Computed values

Within r2SCAN, Hf2FePtSb2 [No. 122] (biaxial ε∥ = +1.2%, (001) plane) (remark: doubtful) is found to have an electron effective mass of 2.70 m_e.